Q: What does r2SCAN give for BaPbO₂ (P4/mmm, No. 123)?
A: The C13 is 53.21 GPa, the C33 is 160.9 GPa, the C44 is 35.33 GPa, the Poisson's ratio (Hill) is 0.300, the polycrystalline longitudinal elastic wave velocity v_l is 4.164 km s⁻¹ and the polycrystalline transverse sound velocity is 2.224 km s⁻¹.

Q: What does PBEsol give for RbCdP (P4/nmm, No. 129)?
A: The C13 is 15.35 GPa, the C33 is 35.51 GPa, the C44 is 12.86 GPa, the Poisson's ratio (Hill) is 0.243, the polycrystalline longitudinal elastic wave velocity v_l is 3.287 km s⁻¹ and the polycrystalline transverse sound velocity is 1.915 km s⁻¹.